Simulation summary

Calculations on Mg2Cd3TeS4 (I-4m2) with r2SCAN+rVV10 yield a unit cell volume of 512.6 Å³, a number of formula units Z of 2 and a volume per atom of 25.63 Å³.

With MACE-MPA-0 (machine-learned potential), we obtain for Al$_{3}$Ta$_{3}$C$_{5}$ (P6$_{3}$/mmc, no. 194) a unit cell volume (22 atoms) of 247.5 Å³.

Calculations on MnTi$_{4}$Hf (C2/m, no. 12) with DFT-r2SCAN yield a cell volume of 199.4 Å³, a number of formula units Z of 2 and a volume per atom of 16.62 Å³.

Calculations on Ti$_{2}$CSn MAX phase (P6$_{3}$/mmc, no. 194) with DFT-r2SCAN yield a cell volume (8 atoms) of 119.1 Å³.